Within r²SCAN with spin–orbit coupling, electrons in InN (F-43m) (remark: The undoped crystal's own electrons and holes change the coefficient by 10 μV/K or more up to 10¹⁸ per cm³ at 300 K, up to 10¹⁹ at 600 K and up to 10¹⁹ at 900 K, and the second set's often at heavier doping and lower temperature too. Those values hang on the gap, and on giving electrons and holes the same relaxation time. r2SCAN can close a real gap. HSE06 gives these bands a gap of 0.48 eV) is found to have a highest power factor normalised by the relaxation time at room temperature of 0.52 ×10¹⁰ W/(m K² s), a highest power factor normalised by the relaxation time at 600 K of 2.0 ×10¹⁰ W/(m K² s) and a highest power factor normalised by the relaxation time at 900 K of 3.9 ×10¹⁰ W/(m K² s).